At the PBE level, tetragonal Hf2SiN4 (I-42d, no. 122) shows a unit cell volume (Z = 4) of 351.5 Å³.
According to r2SCAN+rVV10, Ba2RuN4 (Pnma) has a unit cell volume (28 atoms) of 496.7 Å³.